Simulation summary

Task: estimate the r2SCAN+D3(BJ) result for a sheet of CaBiBS4 in C2/m (1 layer).
Answer: theoretical smallest direct gap 2.899 eV

Task: estimate the DFT-LDA result for Na3SeF in Pm-3m.
Answer: theoretical smallest direct gap 2.388 eV

Measurements on BaMoO4 (scheelite, I41/a) find an optical gap of 4.5 eV (powder, ball-milled 5 h at 500 rpm, crystallite size 24 nm, UV-Vis absorption).
Task: estimate the HSEsol result for BaMoO4 in I41/amd.
Answer: theoretical smallest direct gap 5.420 eV

Q: What does r²SCAN give for Ga2 In1 N6 Sc2 Y1 in #8 (in the YInSc2Al2N6 lattice)?
A: The theoretical smallest direct gap is 1.893 eV.

Task: estimate the DD-r2SCANH result for As1 Ba3 Br3 in #221.
Answer: theoretical smallest direct gap 2.317 eV

Task: estimate the HSE result for As1 K1 Li1 Tl1 in #160.
Answer: theoretical smallest direct gap 1.240 eV and hole mass (harmonic mean over directions) 0.501 m_e

Q: What does HSE12 give for Al1 Ga3 Na4 O8 in #1?
A: The theoretical smallest direct gap is 5.500 eV.